Crystal, Symmetry, Functional, Result
O₉Ra₃Re₂, R-3m, r2SCAN meta-GGA, V_zz at the Re nucleus 1.39 ×10²¹ V/m²; Re-site field-gradient asymmetry parameter 0.00; abs(C_Q) for Re 65.3 MHz; highest Re NQR frequency 19.6 MHz
BiCdCl₆In, P-31c, r²SCAN+rVV10, ab-plane effective electron mass 1.1 m_e; electron effective mass m_e* along the c direction 1.1 m_e